Calculated properties

crystal  space group  functional  magnetic moment [μB/formula unit]
In2FeTeO8  Cmmm  r²SCAN+U  0.00